Computed values

crystal & space group & functional & result \\
\hline
Li3Cu2FeO6 & C2/m & r2SCAN+U & minimum Cu–O interatomic distance 1.98 Å; minimum Fe–O interatomic distance 2.02 Å; minimum Li–O interatomic distance 2.05 Å \\
VNi₁₂Sb₃ & P4/mmm, No. 123 & r2SCAN & NN Ni–Ni separation 2.46 Å; minimum V–Ni interatomic distance 2.46 Å; minimum Ni–Sb interatomic distance 2.59 Å \\